hybrid DFT (HSE06) run on SnHfGe2O8 (Imm2, No. 44), neutral hafnium on the germanium site (site 1 of 2), 36-atom supercell, referenced to the pure elements (remark: doubtful: it includes the strain energy of another functional's geometry) finished: energy of formation = -5.81 eV